Computed values

compound	symmetry	method	mean Bader charge on calcium atoms [e]	mean Bader charge on nickel atoms [e]	mean Bader charge on germanium atoms [e]	mean Bader charge on hydrogen atoms [e]
CaNiGeH	P4/nmm	r²SCAN	1.45	-0.28	-0.42	-0.75